pyrite-type CuS₂ / PET-OMat-S (machine-learned potential) / unit cell volume (Z = 4): 196.2 Å³